Simulation summary

Within DFT (r2SCAN), the (310) face of CdAlSiAs<sub>3</sub> (Cc) is found to have a surface energy of 0.67 J/m².
Within DFT (r2SCAN), the (20-21) face of Er<sub>3</sub>Co<sub>2</sub>Ga<sub>4</sub> (P-6) is found to have a surface energy of 1.44 J/m².
The (011) face of SrSn<sub>4</sub>Te<sub>5</sub> (Immm) (terminated by a half-occupied layer of Te, with Sn, Te, Sn, Te and Sr beneath) was studied in r2SCAN+rVV10, where its surface energy equals 0.41 J/m².
Within r2SCAN+rVV10, the (101) face of GeTeSe (P2<sub>1</sub>/m) is found to have a surface energy of 0.32 J/m².
The (11-1) face of Li<sub>3</sub>GeS<sub>2</sub> (P2/m) was studied in DFT (r2SCAN), where its surface energy equals 0.46 J/m².
The (10-10) face of SrCaF<sub>2</sub> (R-3m) (11.8 Å film) was studied in r2SCAN+SOC (remark: doubtful: it includes the strain energy of another functional's geometry), where its surface energy equals 0.60 J/m².
Within r2SCAN+rVV10, the (001) face of Y<sub>2</sub>O<sub>2</sub>Se (I4/mmm) is found to have a surface energy of 1.11 J/m².
Within DFT (r2SCAN), the (001) face of Dy<sub>2</sub>PdGa<sub>3</sub> (Cm) is found to have a surface energy of 1.17 J/m².
The (11-1) face of IrTa<sub>7</sub>Nb<sub>7</sub>ReO<sub>40</sub> (Cm) was studied in DFT (r2SCAN), where its surface energy equals 0.79 J/m².
The (102) face of Cu<sub>3</sub>Zn<sub>2</sub>Ga<sub>3</sub>S<sub>8</sub> (P-4) was studied in DFT (r2SCAN), where its surface energy equals 0.62 J/m².
The (001) face of U<sub>2</sub>Cr<sub>2</sub>C<sub>3</sub> (C2/m) (no spin) was studied in DFT (PBEsol), where its surface energy equals 2.80 J/m².
Within r2SCAN+rVV10, the (102) face of LiBa<sub>4</sub>BiTe<sub>3</sub> (Pnma) is found to have a surface energy of 0.50 J/m².
The (110) face of MgHgZn<sub>2</sub>S<sub>4</sub> (I-4) was studied in DFT (r2SCAN), where its surface energy equals 0.50 J/m².
The (11-21) surface of YRh5 (P6/mmm) was studied in DFT (r2SCAN), where its surface energy equals 1.92 J/m².
The (10-10) face of In<sub>2</sub>Au<sub>2</sub>Sn (P-3m1) (11.9 Å film) was studied in DFT (PBEsol), where its surface energy equals 0.87 J/m².
The (100) face of BeZnSn<sub>2</sub>As<sub>4</sub> (I-4) was studied in r2SCAN+rVV10, where its surface energy equals 0.96 J/m².
Within DFT (r2SCAN), the (110) face of ZrNbFe<sub>4</sub> (F-43m) is found to have a surface energy of 2.57 J/m².
The (011) face of Ni<sub>2</sub>GaAs (Pmn2<sub>1</sub>) (no spin) was studied in DFT (r2SCAN), where its surface energy equals 1.36 J/m².
Within PET-MAD-S 1.6 (machine-learned potential), the (11-20) surface of HfPo (P63/mmc) (7.4 Å film) is found to have a surface energy of 0.69 J/m².
The (100) face of TaNbNi (Fddd) (6.3 Å film) was studied in DFT (r2SCAN), where its surface energy equals 2.61 J/m².
Within r2SCAN+U, the (100) face of AlWO<sub>4</sub> (Cmmm) (O-terminated, with AlWO<sub>2</sub> beneath) is found to have a surface energy of 1.96 J/m².
Within DFT (r2SCAN), the (411) face of Ca<sub>3</sub>Ir<sub>4</sub>Ge<sub>4</sub> (I-43m) is found to have a surface energy of 1.38 J/m².
Within DFT (r2SCAN), the (001) face of Sr<sub>3</sub>Nb<sub>2</sub>O<sub>7</sub> (I4/mmm) is found to have a surface energy of 0.85 J/m².
Within r2SCAN+rVV10, the (110) face of AgCdGaTe<sub>3</sub> (Cc) is found to have a surface energy of 0.43 J/m².